Calculated properties

According to r2SCAN+rVV10, a silver interstitial defect (Ag$_\text{i}$) in orthorhombic Cd$_9$Te$_7$Se$_2$ in F222 (remark: may include the filling of a band) has an Ag binding energy (one added atom) of -1.72 eV.